DFT results

compound & space group & method & remark & magnetic moment [μB/formula unit] \\
\hline
B2O2S & P-1 & DFT-r2SCAN & - & 0.00 \\
orthorhombic In3Rh4Pd2Gd3 & Imm2 & DFT-HSE06 & another spin order may be lower & 21.53 \\
hexagonal SnPtSr & P-62m & DFT-PBEsol & - & 0.00 \\
rhombohedral TcVBr6 & R-3 & r2SCAN+U+rVV10 & - & 0.00 \\
chalcopyrite InCuTe2 & - & DFT-HSE06 & - & 0.00 \\
tetragonal Bi2PbLi & P4/mmm & DFT-r2SCAN & - & 0.00 \\
LiMgPdSn-type CoFeVSi & - & AM05 & - & 1.90 \\
tetragonal Pd2La2O5 & P42/m & DFT-HSE06 & - & 0.00 \\
monoclinic ScNiCaO4 & P21/c & r2SCAN+U & the magnetic order is undecided & 1.00 \\
tetragonal SnAlGaCdP4 & I-4 & DFT-HSE06 & - & 0.00 \\
monoclinic VKOF4 & P21/c & r2SCAN+rVV10 & - & 0.00 \\
ZrCu2Zn & Fm-3m & DFT-r2SCAN & - & 0.00 \\
tetragonal Fe4NbHf5 & P4/mmm & DFT-r2SCAN & - & 0.00 \\
monoclinic FeSr3O6 & P21/c & DFT-r2SCAN & the magnetic order is undecided & 4.0 \\
thiospinel Zr2CuS4 & - & r2SCAN+rVV10 & - & 0.00 \\
tetragonal Mn2Ca3As2F4 & I4/mmm & DFT-r2SCAN & - & 0.00 \\